First-principles data

- KMo6S8 [R-3]: DFT (r2SCAN) ρ_calc 4.89 g/cm³
- Rb2NaCdF6 [Fm-3m]: DFT (r2SCAN) density of electronic states at εF 0.61 per eV per atom
- CsSiF5 [C2], (001) surface: r2SCAN+rVV10 surface energy γ 0.07 J/m^2
- Co3Rh2Pt [P6322]: DFT (r2SCAN) E_form -0.02 eV atom⁻¹
- Au2CuAl [Fm-3m]: DFT (r2SCAN) nearest-neighbour bond length d(Au–Al) 2.70 Å, nearest-neighbour bond length d(Au–Cu) 2.70 Å
- MgB4 [Pnma], electrons: PBEsol on HSE06 bands (remark: The mobility isn't shown to be converged with the carriers' mesh of wavevectors; The power factor isn't converged with the carriers' mesh of wavevectors) conductivity effective mass along a at 300 K 2.5 m_0, conductivity effective mass along b at 300 K 0.24 m_0, conductivity effective mass along the c axis at 300 K 0.78 m_0
- SnMg3O4 [P-4m2]: DFT (r2SCAN) E_form -2.26 eV atom⁻¹
- Pb2TmSbO6 [C2/m]: DFT (r2SCAN) stiffness matrix element C46 -23.6 GPa
- NbMo6 [Fmmm]: DFT (PBEsol) bulk modulus 265 GPa
- RbPa3S6 [P21/m]: r2SCAN+rVV10 worst-axis ρ0λ 379 ×10⁻¹⁶ Ω m², spin polarization P of the electric current 100 %
- Sc2.5Zr2.5Sn3 [P63/mcm], random alloy: DFT (r2SCAN) E_form -0.68 eV atom⁻¹
- MoSTe [R3m], ε_biax = +2% in the (0001) plane, all other strains zero: B1WC theoretical minimum direct band gap 1.940 eV